formula	space group	functional	remark	result
MgSe	I-43m	r2SCAN+rVV10	-	cell volume (Z = 8) 523.4 Å³; volume per atom 32.71 Å³
InGa<sub>2</sub>P<sub>3</sub>	No. 156	PET-OMAD-S+D3(BJ) (machine-learned potential)	-	volume of the unit cell 127.4 Å³; number of formula units Z 1; volume per atom 21.23 Å³
PtAu	No. 166	EAM (force field)	-	cell volume (hexagonal axes) 102.6 Å³; number of formula units Z 3; volume per atom 17.10 Å³
BaAc2Ge2O8	R-3m	r2SCAN	-	volume of the conventional unit cell (hexagonal axes, 39 atoms) 578.4 Å³
SbInS<sub>3</sub>	No. 11	PBEsol	-	unit cell volume (Z = 2) 241.7 Å³
TaCo	No. 51	r2SCAN	-	unit cell volume (12 atoms) 166.3 Å³; volume per atom 13.86 Å³
AgCuMg28Al2O32	Cmmm	r2SCANh	-	unit cell volume (128 atoms) 1194 Å³; volume per atom 9.330 Å³
cubic InN	-	PBE	-	unit cell volume (8 atoms) 128.1 Å³; volume per atom 16.01 Å³
damiaoite (PtIn<sub>2</sub>)	-	PBEsol	-	unit cell volume 258.9 Å³; number of atoms in the cell 12; volume per atom 21.58 Å³
Hf<sub>3</sub>InC	No. 221	r2SCAN	-	volume of the conventional unit cell 91.10 Å³; number of formula units Z 1
Ag2NiCl4	Imma	HSE06	-	volume of the conventional unit cell (28 atoms) 648.8 Å³; volume per atom 23.17 Å³
ZrNb7Ga24	P4/mmm	r2SCAN	-	unit cell volume 506.9 Å³; number of atoms in the cell 32
Cu<sub>2</sub>ScAlO<sub>4</sub>	No. 164	r2SCAN+rVV10	-	unit cell volume 89.69 Å³; number of atoms in the cell 8
Ni3Ti-type HfPd<sub>3</sub>	-	r2SCAN-L	-	volume of the unit cell (Z = 4) 257.1 Å³; volume per atom 16.07 Å³
Mg<sub>4</sub>SnGeSi<sub>2</sub>N<sub>8</sub>	No. 1	revTPSS	-	cell volume 189.6 Å³; number of formula units Z 1; volume per atom 11.85 Å³
La<sub>2</sub>Pt<sub>3</sub>Al<sub>4</sub>Si	No. 115	r2SCAN	-	volume of the unit cell 195.0 Å³; number of atoms in the cell 10
Ba4Hf3O10	I4/mmm	OFR2	-	conventional cell volume 513.8 Å³; number of atoms in the cell 34
Ti	No. 225	LDA	-	unit cell volume 64.39 Å³; number of atoms in the cell 4; volume per atom 16.10 Å³
BeAl<sub>2</sub>S<sub>4</sub>	No. 227	HSEsol	-	cell volume (56 atoms) 899.4 Å³
In3SeS	P2/m	HISS	-	volume of the conventional unit cell 258.8 Å³; number of formula units Z 2; volume per atom 25.88 Å³
NbMo	No. 65	PBE	-	unit-cell volume (Z = 2) 66.98 Å³
CaAl<sub>2</sub>Ge<sub>2</sub>	No. 164	PBEsol	-	unit cell volume (5 atoms) 105.7 Å³; volume per atom 21.14 Å³
GaInP2	P3m1	PBEsol	-	cell volume 90.75 Å³; number of formula units Z 1
Co<sub>3</sub>Pd<sub>2</sub>Ni	No. 74	EAM (force field)	doubtful: it relaxed to a cell whose proportions differ from the given one's by over 8%	unit cell volume (24 atoms) 300.9 Å³